Calculated properties

Zr₂TiRh₃ (space group No. 71)
functional: GGA-PBEsol
unit-cell volume (12 atoms): 199.4 Å³

Pb₂ZrTiO₆ (space group No. 160)
functional: GGA-PBEsol
unit-cell volume (hexagonal axes, 30 atoms): 399.3 Å³

C40 NbSi₂
functional: OFR2
unit-cell volume (9 atoms): 130.5 Å³

vacancy-ordered double perovskite Rb₂TeBr₆
functional: r²SCAN0
unit-cell volume: 1274 Å³
number of formula units Z: 4